| Compound | Symmetry | Theory | Remark | Formation energy [eV/atom] |
|---|---|---|---|---|
| olivine-type Mg2SnS4 | - | r2SCAN+rVV10 | - | -1.2 |
| MnRu4Al3 | Pmmm | r²SCAN | - | -0.6 |
| Sr(NH3)2Br2 | C2/m | r2SCAN+rVV10 | - | -1.0 |
| Ge4P5N3 | R3 | SCAN | doubtful: it includes the strain energy of another functional's geometry | 0.3 |
| RhCu2Zn4 | I4/mmm | OFR2 | - | -0.2 |
| NbNiRhZn | F-43m | r²SCAN | - | -0.3 |
| Ca2PbWO6 | C2/m | r2SCAN+rVV10 | - | -2.6 |
| SiSF2 | Pnna | r2SCAN+rVV10 | - | -2.4 |
| Na2Sn3ON2 | Cm | r2SCAN+rVV10 | - | -0.4 |
| MgCd4ZnO6 | Pm | r²SCAN | - | -1.4 |
| SrGeSeO6 | P312 | LDA | doubtful: it includes the strain energy of another functional's geometry | -2.0 |
| ordered TiNi6Al0.5Ga0.5 | I4/mmm | r²SCAN | - | -0.4 |